Computed values

Compound  Space group  Case  Functional  Remark  Result
tetragonal NiPtSi  P4/nmm  -  DFT (r2SCAN)  -  density of states within about 0.4 eV of the Fermi level 0.157 states/eV per atom
orthorhombic TaW3Se8  Imm2  -  GFN1-xTB (tight binding)  -  density of states within about 0.4 eV of the Fermi level 0.349 states/eV per atom
cubic FePd7  Fm-3m  neutral Pd-site vacancy (V_Pd) (next to 12 Pd), 32-site supercell  DFT (r2SCAN)  -  density of states within about 0.4 eV of the Fermi level 0.984 states/eV per atom; spin polarisation near the Fermi level -44.98 %; net spin moment of the cell 23.91 μB; largest spin moment on one atom 3.626 μB
InBi  P4/nmm  Au substituting for In, 1 in 16  DFT (r2SCAN)  doubtful: it relaxed to a cell whose proportions differ from the given one's by over 8%  density of states within about 0.4 eV of the Fermi level 0.370 states/eV per atom
hexagonal Ti3Ni3Ge2Si  P-62m  neutral antisite Si on the Ni sublattice (Si_Ni), 27-site supercell  hybrid DFT (HSE06)  -  density of states within about 0.4 eV of the Fermi level 0.428 states/eV per atom
cubic CaYAgCu  F-43m  neutral antisite Ag on the Ca sublattice (Ag_Ca), 32-site supercell  DFT (LDA)  -  density of states within about 0.4 eV of the Fermi level 0.720 states/eV per atom
Ge3Si2C  P3m1  at 4 GPa  DFT (PBEsol)  -  density of states within about 0.4 eV of the Fermi level 0.160 states/eV per atom
NbSn3S8  -  neutral antisite Nb on the Sn sublattice (Nb_Sn) (site 1 of 2) in a sheet, 36-site supercell  SOGGA  -  density of states within about 0.4 eV of the Fermi level 0.206 states/eV per atom
PdAuSn4  P4/mmm  -  MS-B86bl  -  density of states within about 0.4 eV of the Fermi level 0.424 states/eV per atom
PtS2  Pnnm  -  DFT (LDA)  -  density of states within about 0.4 eV of the Fermi level 0.545 states/eV per atom
hexagonal ordered TiSe0.5S0.5  P-6m2  superlattice period 4 + 4  DFT (r2SCAN)  -  density of states within about 0.4 eV of the Fermi level 0.305 states/eV per atom
K2NiF4-type distrontium ruthenate  -  Sc atom occupying a Sr lattice site (Sc_Sr), 1 of 10 replaced  vdW-DF3-opt1  -  density of states within about 0.4 eV of the Fermi level 0.487 states/eV per atom
cubic Sr3Ta4O12  Im-3  Zr atom occupying a Sr lattice site (Zr_Sr), 1 of 6 replaced  DFT (PBEsol)  -  density of states within about 0.4 eV of the Fermi level 0.281 states/eV per atom
monoclinic Mn3TeO8  P2  -  r2SCAN-L  -  density of states within about 0.4 eV of the Fermi level 0.247 states/eV per atom; spin polarisation near the Fermi level 77.00 %; largest spin moment on one atom 3.546 μB
rhombohedral ZrTi3NbN5  R3m  -  r2SCAN+SOC  -  density of states within about 0.4 eV of the Fermi level 0.405 states/eV per atom
orthorhombic RuNi3Si8  Fmmm  neutral Ni self-interstitial (Ni_i), 24-site supercell  revTPSS  -  density of states within about 0.4 eV of the Fermi level 0.230 states/eV per atom